DFT results

We ran r²SCAN on Mn₂Ni₉Ga (space group P4/mmm, #123) and found that its real part ε_1 of the complex permittivity for 633 nm light is -3.2 and its imaginary permittivity ε″ at 633 nm is 30.

When Sr₄CrTa₃O₁₂ (space group Im-3m, #229) is calculated with r2SCAN+U, the real part ε_1 of the complex permittivity for 633 nm light is 1.6 and the imaginary permittivity ε″ at 633 nm is 0.35.